formula & space group & method & result \\
\hline
CuCrSe2 & P-3m1 & r2SCAN+rVV10 & unit cell volume 69.16 Å³; number of formula units Z 1 \\
MgZnHg$_4$S$_5$Se & Cm & LDA & unit cell volume 569.9 Å³; number of formula units Z 2; volume per atom 23.74 Å³ \\
Ga$_3$Al$_2$PSb$_4$ & R3m & PET-OMAD-S (machine-learned potential) & unit-cell volume (hexagonal axes) 810.3 Å³; number of atoms in the cell 30 \\
BaCaMg$_8$Y$_2$ & P3m1 & PET-MAD-S 1.6 (machine-learned potential) & unit cell volume 343.4 Å³; number of formula units Z 1; volume per atom 28.62 Å³ \\